Simulation summary

r2SCAN+U+rVV10 predicts that FeSeF7 [P2_1] has a cell volume V of 505.1 Å³ and a number of formula units Z of 4.
TM predicts that Y4CuSeS2 [P2/m] has a volume of the unit cell (Z = 1) of 175.5 Å³.
PET-OMAD-S (machine-learned potential) predicts that ZrTiSn [P4/nmm] has a volume of the conventional unit cell of 122.6 Å³ and a number of formula units Z of 2.
r2SCAN meta-GGA gives Pd2PtCd [Cmmm] a conventional cell volume (Z = 2) of 126.8 Å³ and a volume per atom of 15.85 Å³.
PET-OMat-S (machine-learned potential) predicts that TaNb2Ru [F-43m] has a cell volume V of 270.7 Å³, a number of atoms in the cell of 16 and a volume per atom of 16.92 Å³.
r2SCAN meta-GGA gives RbVWO6 [P312] a cell volume of 140.6 Å³, a number of formula units Z of 1 and a volume per atom of 15.62 Å³.
r2SCAN+rVV10 gives Na2InSnCl5 [Cmc21] a unit cell volume (36 atoms) of 996.1 Å³.
DFT-LDA predicts that Ni8In2Se [P4/mmm] has a volume of the unit cell of 134.3 Å³ and a number of atoms in the cell of 11.
r2SCAN+rVV10 gives Fe2HfF8 [I-42m] a volume of the unit cell of 255.1 Å³, a number of atoms in the cell of 22 and a volume per atom of 11.59 Å³.
r2SCAN+rVV10 gives CrS [P6_3/mmc] (remark: not the ground state) a volume of the conventional unit cell of 66.01 Å³ and a number of formula units Z of 2.
PET-OMat-S (machine-learned potential) predicts that La5Ag4 [C2/m] has a conventional cell volume (18 atoms) of 544.8 Å³.
HSE06 hybrid DFT predicts that HgTa2O6 [Pbcn] has a unit-cell volume (Z = 4) of 451.8 Å³.
r2SCAN meta-GGA gives AgGa2PSe2 [I-4m2] a unit cell volume of 279.1 Å³ and a number of atoms in the cell of 12.
DFT (PBE) gives ZrSi3C2Ge2 [Pm] a unit cell volume (Z = 1) of 123.2 Å³.
r2SCAN+U gives Ba6Cm2Mo3O18 [P-1] a volume of the unit cell (29 atoms) of 455.6 Å³.
DFT (PBE) gives Sm3NiSi2 [Pnma] a unit cell volume (24 atoms) of 556.6 Å³ and a volume per atom of 23.19 Å³.
MACE-MPA-0 (machine-learned potential) gives ordered AlP0.25As0.75 [Cm] a volume of the unit cell of 362.6 Å³ and a number of atoms in the cell of 16.
DFT (PBE) gives NaBiSe2 [R-3m] a unit cell volume (hexagonal axes, Z = 3) of 331.0 Å³ and a volume per atom of 27.59 Å³.
r2SCAN meta-GGA gives CeNi6Zn6 [Immm] a unit cell volume (26 atoms) of 344.8 Å³.
DFT (PBEsol) predicts that CdZnSe2 [Pmn2_1] has a volume of the conventional unit cell of 200.6 Å³ and a number of formula units Z of 2.
PET-OMat-S (machine-learned potential) gives Ni6In2SnSb [P-6m2] a unit cell volume (Z = 1) of 158.4 Å³ and a volume per atom of 15.84 Å³.
DFT (PBEsol) gives Sn3Zn2CdS3Se3 [Cm] a unit-cell volume of 631.6 Å³, a number of formula units Z of 2 and a volume per atom of 26.32 Å³.
r2SCAN+SOC gives AlTiPt6 [P4/mmm] a cell volume of 118.8 Å³ and a number of formula units Z of 1.
r2SCAN meta-GGA predicts that La2CoCu2 [C2/m] has a unit-cell volume (20 atoms) of 444.0 Å³.
r2SCAN meta-GGA predicts that VMo2W3 [P4/mmm] has a unit cell volume of 92.04 Å³ and a number of atoms in the cell of 6.
r2SCAN meta-GGA predicts that LaFeAl4Ge2 [R-3m] has a cell volume (hexagonal axes, Z = 3) of 467.9 Å³ and a volume per atom of 19.50 Å³.
DFT (PBEsol) gives LaMg3Zn2 [P6/mmm] a unit-cell volume (Z = 1) of 131.5 Å³.
r2SCAN meta-GGA gives MgZrNiPt [F-43m] a unit-cell volume (Z = 4) of 259.7 Å³.
HSE06 hybrid DFT predicts that Co3In2B2 [Cmmm] has a volume of the unit cell of 169.5 Å³ and a number of atoms in the cell of 14.
DFT-LDA gives TiVMoCo [F-43m] a volume of the conventional unit cell of 206.5 Å³ and a number of atoms in the cell of 16.
r2SCAN meta-GGA gives HfIrH [Cmcm] a unit-cell volume of 154.0 Å³, a number of formula units Z of 4 and a volume per atom of 12.83 Å³.
DFT (PBE) predicts that AuGaSTe [Aem2] has a cell volume of 860.8 Å³ and a number of formula units Z of 8.